Computed values

derived from HSE06, and from the study of doping limits (r2SCAN, against HSE06's band edges) predicts that InP has a Fermi energy range ΔEF between the two doping limits of 2.73 eV.